Task: estimate the r2SCAN result for Nd$_3$Ga$_3$Ge$_2$O$_{10}$S$_3$ in P-62c.
Answer: volume of the unit cell 646.4 Å³ and number of atoms in the cell 42

Task: estimate the r2SCAN result for Cu$_3$Zn in I4/mmm.
Answer: conventional cell volume (Z = 2) 95.28 Å³

Task: estimate the PBE result for CuInTe$_2$ in I-42d.
Answer: unit-cell volume (16 atoms) 500.7 Å³

Task: estimate the OFR2 result for LaAg2In in Fm-3m.
Answer: unit-cell volume (Z = 4) 361.7 Å³

Q: What does HSE06+D3 give for ZrTeS$_4$ in C2/m?
A: The unit-cell volume is 289.7 Å³, the number of formula units Z is 2 and the volume per atom is 24.14 Å³.

Task: estimate the r2SCAN result for Tl6WO12 in R-3.
Answer: volume of the conventional unit cell (hexagonal axes, 57 atoms) 777.0 Å³

Q: What does MACE-MPA-0 (machine-learned potential) give for Ti5NiBSi2 in Amm2?
A: The unit cell volume (Z = 2) is 249.2 Å³.

Task: estimate the PBEsol result for ScTiHf2Pd12 in I4/mmm.
Answer: unit cell volume (Z = 2) 484.0 Å³

Q: What does MACE-MPA-0 (machine-learned potential) give for Hf$_3$N$_2$O$_3$ in Cmc2$_1$?
A: The cell volume V (Z = 4) is 454.2 Å³ and the volume per atom is 14.19 Å³.

Task: estimate the PBEsol result for Hg3ZnSe3Te in R3m.
Answer: volume of the conventional unit cell (hexagonal axes) 682.3 Å³, number of formula units Z 3 and volume per atom 28.43 Å³

Q: What does PET-OMat-S (machine-learned potential) give for BaPbTi$_2$S$_6$ in P4/mmm?
A: The conventional cell volume (Z = 1) is 222.1 Å³.

Task: estimate the PBEsol result for HfZrFe4 in P-6m2.
Answer: unit-cell volume 163.8 Å³ and number of formula units Z 2

Q: What does PBE give for Ag$_2$In in P6$_3$/mmc?
A: The unit cell volume is 118.6 Å³ and the number of atoms in the cell is 6.

Q: What does SevenNet-l3i5 (machine-learned potential) give for Cu$_6$SbSn in P-6m2?
A: The conventional cell volume is 116.9 Å³, the number of atoms in the cell is 8 and the volume per atom is 14.62 Å³.

Task: estimate the PBEsol result for Na$_2$CaSbH in P4/mmm.
Answer: unit cell volume 105.8 Å³ and number of atoms in the cell 5

Q: What does LDA give for ZnSiAsP in I212121?
A: The cell volume V is 316.8 Å³ and the number of formula units Z is 4.

Q: What does SevenNet-l3i5 (machine-learned potential) give for CaB$_2$HfO$_6$ in R-3c?
A: The cell volume V (hexagonal axes) is 697.7 Å³ and the number of atoms in the cell is 60.

Q: What does PBE+D3(BJ) give for CdSnCu$_2$O$_4$ in C2?
A: The unit cell volume is 488.8 Å³ and the number of formula units Z is 4.

Q: What does r2SCAN give for TaIn$_2$ in P4/mmm?
A: The cell volume V is 64.38 Å³ and the number of atoms in the cell is 3.

Q: What does LAK give for fluorite-type PtAl$_2$ in Fm-3m?
A: The unit-cell volume (12 atoms) is 207.8 Å³.

Q: What does PBE give for FeCo2P2 in C2/m?
A: The unit cell volume (Z = 2) is 118.2 Å³ and the volume per atom is 11.82 Å³.

Task: estimate the HSE06+D3 result for SiS$_2$F$_{12}$ in Pnnm.
Answer: cell volume V (Z = 2) 412.2 Å³ and volume per atom 13.74 Å³

Q: What does r2SCAN give for Cs$_2$TlCuVTe$_4$ in P2$_1$2$_1$2$_1$?
A: The conventional cell volume is 1371 Å³ and the number of formula units Z is 4.

Q: What does r2SCAN give for Li$_3$Bi$_3$Te$_2$O$_{12}$ in Ia-3d?
A: The unit cell volume is 1990 Å³ and the number of formula units Z is 8.